Computed values

* cubic TiRuCoGa in F-43m, No. 216, external pressure of 8 GPa: LDA (remark: without LO-TO splitting) highest optical phonon frequency at Γ 275 cm^-1
* monoclinic Sc$_{5}$Sn$_{2}$ in C2/c, No. 15: r²SCAN net spin moment with SOC 2.02 μB per formula unit
* orthorhombic W$_{2}$FeB$_{2}$ in Immm, No. 71: r²SCAN modulus of elasticity in shear 200 GPa, Young's modulus 496 GPa, Poisson's coefficient ν 0.24, density ρ 14.3 g/cc, B 318 GPa, universal anisotropy index A^U 0.31
* wolframite-type ZnWO$_{4}$, (010) biaxial strain, ε = +2%: HSE computed E$_{g}$ 4.5 eV
* monoclinic Mg$_{3}$CrI$_{8}$ in C2/m, No. 12: r2SCAN + spin-orbit coupling orbital magnetic moment of chromium with spins along the b axis 0.022 μB
* monoclinic La$_{4}$SnPTe$_{2}$ in P2/m, No. 10: r2SCAN+rVV10 σ$_{abs}$/V for a small spherical nanoparticle in water at λ = 400–700 nm 13 μm²/μm³, σ$_{abs}$/V for a small spherical nanoparticle in water at λ = 700–1350 nm 6.7 μm²/μm³
* LaGeS3 in P21/c, at 300 K: r²SCAN upper cut-off frequency enclosing 50% of the integrated spectral thermal conductivity κ(ω) 34 cm^-1, upper cut-off frequency enclosing 90% of the integrated spectral thermal conductivity κ(ω) 82 cm^-1
* cubic Li$_{4}$MnBr$_{6}$F in F-43m, No. 216: r2SCAN+U+rVV10 interband ε$_{2}$ at 0.5 eV 6.2, interband ε$_{2}$ at 0.75 eV 2.7, interband ε$_{2}$ at 1 eV 4.4, interband ε$_{2}$ at 1.25 eV 2.0, interband ε$_{2}$ at 1.5 eV 0.15, interband ε$_{2}$ at 2 eV 0.29
* monoclinic YSF in C2/m, No. 12: r²SCAN electron band mass 0.90 mₑ
* monoclinic ordered NaSn$_{0.5}$Ge$_{0.5}$F$_{2}$Br in Pm, No. 6: rSCAN (remark: doubtful) m$_{h}$* (harmonic average over directions) 1.668 mₑ
* yavapaiite-type BaGe(PO4)2 in C2/m, Al on Ge's site: r2SCAN with HSE06 band edges (remark: further charges may be stable) zero-phonon line (ZPL) for electron capture at q = 0 4.90 eV, reorganization energy for electron capture by the q = 0 defect 1.64 eV, mean phonon energy E$_{ph}$ for capture of an electron by the 0 charge state 90 meV, lower limit of the Huang-Rhys parameter for electron capture at q = 0 18.1, classical activation energy for non-radiative electron capture by a centre of charge 0 1.62 eV, emission peak energy for radiative electron capture in charge state 0 3.26 eV
* monoclinic HfNb$_{5}$C$_{4}$ in C2/m, No. 12: anisotropic Eliashberg theory in r2SCAN anisotropic Eliashberg T$_{c}$ (r2SCAN) 0.3 K